According to r2SCAN meta-GGA, ZnIrBa2O6 in Fm-3m ((001) in-plane biaxial strain of +2%, no out-of-plane cell relaxation) (remark: not the ground state; without LO-TO splitting) has a highest Γ-point phonon frequency of 701 cm⁻¹.

According to r2SCAN meta-GGA, AlMo3B4 in Pmmm has a second-order elastic constant C11 of 540 GPa, a second-order elastic constant C12 of 185 GPa, a second-order elastic constant C13 of 151 GPa, a second-order elastic constant C22 of 495 GPa, a second-order elastic constant C23 of 161 GPa and a second-order elastic constant C33 of 444 GPa.

According to r²SCAN+rVV10, NbS2Br2 in C2/m (at T = 600 K) has a third-order anharmonic force in classically sampled thermal configurations as a percent of the harmonic force of 21, a percent of heat-carrying phonon scattering due to four-phonon processes of 11 and a wave-like tunneling share of κL in percent of 7.

At the HSE06 + spin-orbit coupling level, n-type carriers in Bi2SrO4 in C2/m shows a largest ratio of power factor to scattering time at 300 K of 11 ×10¹⁰ W/(m K² s), a largest ratio of power factor to scattering time at 600 K of 21 ×10¹⁰ W/(m K² s) and a largest ratio of power factor to scattering time at 900 K of 30 ×10¹⁰ W/(m K² s).

At the r²SCAN+rVV10 with HSE06 band edges level, InSe(0001) [P63/mmc] deposited on GdAlO3(110) (remark: 4f levels left out) shows a ΔEv (InSe relative to GdAlO3) of 1.79 eV and a ΔEc (InSe relative to GdAlO3) of -3.92 eV.

At the r²SCAN+SOC level, AuCa2 in Cmce (+1% uniaxial strain parallel to [100]) shows a density of states within about 0.2 eV of the Fermi energy of 0.767 states/eV per atom.

According to HSE06 hybrid DFT, LaCeOs2As2O2 in P4mm has a calculated band gap of 0.00 eV.

At the r2SCAN meta-GGA level, Al5Ni2Y in I4/mmm shows a ρλ product along the least favorable axis of 18.6 ×10⁻¹⁶ Ω m².

At the r2SCAN meta-GGA level, a (0 0 1)-oriented surface of SnCaO3 in Pnma (outermost layer 2 O, subsurface O) shows a surface energy σ of 1.44 J/m2.

At the r²SCAN+rVV10 shifted to the HSE06 gap level, CoFr2Se2 in Ibam shows a n (E ∥ a, λ = 589 nm) of 2.12, a refractive index along the b axis at 589 nm of 2.13 and a RI at 589 nm (along c) of 2.34.

At the r²SCAN and r²SCAN+rVV10 level, Zr6Ba2BCl17 in I4/m shows a static relative permittivity of 8.8.

At the r2SCAN meta-GGA level, PtNi3Sr2Ge4 in P-4m2 shows a shear modulus G of 41.0 GPa, an E of 108 GPa, a Poisson's ratio (μ) of 0.31, a mass density of 7.82 g/cm3, a bulk modulus of elasticity of 95.7 GPa and a universal anisotropy factor AU of 1.2.

At the r2SCAN meta-GGA level, LaGa2Al2 in P4/nmm shows a ρλ product along the least favorable axis of 19.2 ×10⁻¹⁶ Ω m².

According to PET-OMat-S (machine-learned potential), FeB-type TiSi in Pnma has a volume per atom of 14.9 A^3/atom.

According to r2SCAN meta-GGA, hexagonal perovskite NiBaO3 has a unit-cell parameter a of 5.649 Å, a unit-cell parameter c of 4.779 Å, a mass density of 6.136 g/cm3 and a mean distance to the closest neighbouring atom of 2.060 Å. As measured, it has a = 5.631, c = 4.808 Å (hexagonal).

According to r2SCAN meta-GGA, MoZrHf in I4mm has a L* of 75, a redness (a*) of 0.00, a CIELAB b* (+ yellow, − blue) of -3 and a CIE 1976 a,b chroma of 3.

At the r²SCAN+rVV10 level, GaSc7I12 in R-3 shows a volume per atom of 32.2 A^3/atom.

At the r2SCAN meta-GGA level, a (01-12)-oriented surface of IrCa4O6 in R-3c (outermost layer half a plane of Ca, subsurface O) shows a surface energy σ of 1.44 J/m2.

According to r2SCAN meta-GGA, Ga5PtPdSr in Imm2 has a bulk modulus B of 82 GPa.

At the r2SCAN meta-GGA level, Ca2Cu4Ga3 in Cmce shows a width of the energy range where the principal components of Re ε differ in sign of 0.00 eV and an avg. Im ε_inter for λ from 800 to 2500 nm of 53.

According to r2SCAN meta-GGA, amorphous Si63La20Ca17 oxynitride with 55% N (remark: a learned potential made the glass) has an εs of 12.897.

According to r2SCAN meta-GGA, La8CoRu2 in C2/m has a plasma frequency ωp of 2.00 eV, a square root of the mean-square Fermi velocity of 2.25 ×10⁵ m/s, a ρλ of 29.9 ×10⁻¹⁶ Ω m², a lowest free-carrier plasma energy of 1.65 eV, a largest intraband plasma frequency of 2.33 eV and a ρ0λ along the best axis of 23.0 ×10⁻¹⁶ Ω m².

At the PET-OMat-S (machine-learned potential) level, Ir3Al3Ti2 in R-3m shows an elastic stiffness constant C44 of 80.73 GPa, an isotropic Poisson ratio (VRH) of 0.252, a polycrystalline longitudinal sound velocity of 5.396 km/s, a polycrystalline shear wave velocity of 3.107 km/s and a ΘD (elastic) of 416.3 K.

At the r2SCAN meta-GGA level, ordered Zn0.5Hg0.5O in C2/c (-4.5% equibiaxial strain in (001)) shows a calculated minimum direct energy gap of 1.199 eV.

According to r²SCAN+rVV10, ordered Cs2.5Na0.5Bi in P63/mmc has a volume per atom of 55.2 A^3/atom.

At the r²SCAN+U level, clinopyroxene MnCaSi2O6 shows a convex hull distance ΔE_hull of 0.0 meV/atom and a mass density of 3.55 g/cm3. Experiment gives MnCaSi2O6 (C2/c) a density of 3.52 g/cm³ (johannsenite).

At the r2SCAN meta-GGA level, the (311) surface of TiCoGe in F-43m shows a surface energy σ of 1.84 J/m2.

According to r²SCAN with HSE06 band edges, Sm on In's site in cubic spinel ZnIn2S4 (in the growth that favours it most) has a charge-state +2 formation energy (EF at the VB maximum) of 1.38 eV and a charge-state 0 formation energy (EF at the VB maximum) of 0.86 eV.

According to r2SCAN meta-GGA, Fe3CoRh12 in P4/mmm has an electronic density of states at the Fermi level N(EF) of 0.79 per eV per atom.

At the PBEsol+SOC level, Hf5CrN6 in C2/m (remark: not the ground state) shows a magnetization M of 0.00 μ_B/atom.

According to phonons alone in r²SCAN, at 300 K, ZnZr2Si2As2 in P-4m2 (spin-orbit: if heavy) has a ρph(300 K) from r2SCAN with any SOC correction of 22.01 micro-ohm cm and a conduction-electron mean free path at 300 K calculated with r2SCAN plus any correction for spin-orbit interaction of 15.7 nm.

At the r²SCAN+rVV10 level, SnSb in P63/mmc shows a shear modulus G of 15 GPa and an E of 37 GPa.